Simulation summary

Within r2SCAN, ZnCrTiS4 in Imma (at 300 K) is found to have a frequency below which heat is carried in 100 nm grains (50%) of 75 cm-1 and a frequency below which heat is carried in 100 nm grains (90%) of 176 cm-1.

Zr2AuGa in P4/mmm was studied in r2SCAN, where its formation energy equals -0.6 eV per atom.

Within r2SCAN, MgIrGa in I2_12_12_1 is found to have an elastic constant (C11) of 208 GPa, an elastic constant (C12) of 65.7 GPa, an elastic constant (C13) of 104 GPa, an elastic constant (C22) of 297 GPa, an elastic constant (C23) of 110 GPa and an elastic constant (C33) of 198 GPa.

Within r2SCAN+rVV10, a (1-10)-oriented Tm2(C2O4)3·6H2O surface in P-1 (3 H termination above OH2 (out of O3H2), H, 2 O, 2 O (out of O3H2) and C) is found to have a surface energy of 0.3 J/m².

CuHgInTe3 in Cm (at 300 K) was studied in r2SCAN+rVV10, where its frequency below which heat is carried in 100 nm grains (50%) equals 34 cm-1 and its frequency below which heat is carried in 100 nm grains (90%) equals 77 cm-1.

Within PET-MAD-S 1.6 (machine-learned potential), Ca3Mg2Al in P4/mmm is found to have a volume of 30 Å³ per atom.

Ta3Cr8Al in P3m1 was studied in r2SCAN, where its elongation of the equilibrium shape equals 1, its flatness of the equilibrium shape equals 1.034, its share of the equilibrium shape on its main form of face equals 21 %, its mean surface energy of the equilibrium shape equals 3.27 J/m², its formation energy of a 5 nm particle equals 0.407 eV per atom and its sphericity of the equilibrium shape equals 0.98.

Within r2SCAN, Tl6WO12 in R-3 is found to have a calculated band gap of 0.5 eV.

LaThB4C2 in R-3m was studied in PBEsol, where its shear modulus equals 119 GPa and its Young's modulus equals 289 GPa.

Within r2SCAN, LaPt4CuGa2 in R-3m is found to have a mean Bader charge (La) of 1.67 e, a mean Bader charge (Pt) of -0.89 e, a mean Bader charge (Cu) of 0.38 e and a mean Bader charge (Ga) of 0.76 e.

Y3Co2Ge4 in C2/m was studied in r2SCAN, where its resistivity times mean free path along worst axis equals 210 ×10⁻¹⁶ Ω m².

tetragonal BaTiO3 (100) with an orthorhombic FeP2 (101) overlayer was studied in r2SCAN+rVV10, where its work of separation equals 1.87 J/m², its shortest distance across equals 1.68 Å and its interface dipole equals 0.31 eV.

Within r2SCAN+rVV10, Ca4BiSbO in I4mm is found to have a vibrational free energy (50 K) of 31 meV/atom, a vibrational free energy (100 K) of 27 meV/atom, a vibrational free energy (200 K) of 7 meV/atom, a vibrational free energy (298 K) of -24 meV/atom, a vibrational free energy (600 K) of -161 meV/atom and a vibrational free energy (1000 K) of -403 meV/atom.

Ag2PbCdTe3S in Cm was studied in r2SCAN+rVV10, where its shear modulus equals 11 GPa and its Young's modulus equals 30 GPa.

Ca2YSbO6 in R3 was studied in r2SCAN, where its highest polar longitudinal frequency equals 728 cm-1.

Ta2ZrN3 in Ima2 (on the lattice of Ta2NbN3) was studied in r2SCAN, where its resistivity at 300 K equals 32 μΩ cm.